Computed values

[PBEsol] trigonal Hf₃TiBi₂P₂ [P3m1, trigonal], (112̄0) surface, thickness t = 3.8 Å: specific surface energy = 1.2 J/m²
[r²SCAN] tetragonal Co₈Sn [I4/mmm, tetragonal], (301) surface: specific surface energy = 1.8 J/m²
[r2SCAN+rVV10] Bi2Sb2S3 [R-3m], (0001) surface: specific surface energy = 0.2 J/m²
[r²SCAN] zirconium thallium carbide MAX phase, (101̄0) surface: specific surface energy = 1.7 J/m²
[r2SCAN+rVV10] rhombohedral NaSbTe₂ [R3̄m, rhombohedral], (101̄4) surface: specific surface energy = 0.3 J/m²
[r²SCAN] tetragonal Sr₂MgIn₂ [P4/mbm, tetragonal], (100) surface, thickness t = 15.8 Å: specific surface energy = 0.7 J/m²
[r2SCAN+D3(BJ)-ATM] hexagonal Ti₂Al [P6̄2m, hexagonal], (101̄0) surface, thickness t = 17.3 Å: specific surface energy = 2.1 J/m²
[r²SCAN] tetragonal Ag₂BeGeS₄ [I4̄2m, tetragonal], (213) surface (remark: may be polar): specific surface energy = 0.5 J/m²
[r2SCAN+rVV10] Ga2TeSe2 [Cc], (13-3) surface: specific surface energy = 0.5 J/m²
[r2SCAN+SOC] orthorhombic Cd₂ZnSeTe₂ [Cmc2₁, orthorhombic], (010) surface, thickness t = 3.8 Å (remark: doubtful: it includes the strain energy of another functional's geometry): specific surface energy = 0.2 J/m²
[LAK] tetragonal LiAlSe₂ (lithium aluminum selenide) [I4̄2d, tetragonal], (110) surface, thickness t = 8.3 Å (remark: doubtful: it includes the strain energy of another functional's geometry): specific surface energy = 0.6 J/m²
[r²SCAN] D019 Mg₃Al, (0001) surface: specific surface energy = 0.6 J/m²
[r²SCAN] hexagonal Ti₂Nb [P6/mmm, hexagonal], (112̄0) surface: specific surface energy = 2.2 J/m²
[r²SCAN] orthorhombic ZnBeSe₂ [Pmc2₁, orthorhombic], (010) surface: specific surface energy = 0.4 J/m²